Simulation summary

crystal, space group, method, energy gain of the most stable altermagnetic configuration over the lowest non-altermagnetic one [meV per magnetic atom]
CuFeVO5, #58, r2SCAN, -63.1